Calculated properties

Calculations on Pt2Si [Fm-3m] with LDA yield a unit cell volume of 179.1 Å³ and a number of formula units Z of 4.
Calculations on PbS3Ti [P4mm] with MACE-MPA-0 (machine-learned potential) yield a unit cell volume of 123.8 Å³ and a number of atoms in the cell of 5.
Calculations on RbAu4Tl6 [P-6m2] with PBEsol yield a unit cell volume of 280.1 Å³ and a number of formula units Z of 1.
With optPBE-vdW, we obtain for Ag2In3Ni [P3m1] a unit cell volume (Z = 1) of 125.5 Å³ and a volume per atom of 20.92 Å³.